When BaSnP2S6 [P21] is calculated with r2SCAN, the magnetic moment is 0.00 μB per formula unit.